Within r2SCAN+U, AgCoIrF6 in P-31c is found to have a first-neighbor distance r(Ir–F) of 2.02 angstrom, a first-neighbor distance r(Co–F) of 2.05 angstrom and a first-neighbor distance r(Ag–F) of 2.44 angstrom.